Sr₂TcO₄ (I4/mmm, tetragonal); r²SCAN; density of states within about 0.2 eV of the Fermi level: 0.308 states/eV per atom
BiSbSe₃ (Cm, monoclinic); PET-MAD-S 1.6+D3(BJ) (machine-learned potential); bulk modulus: 33 GPa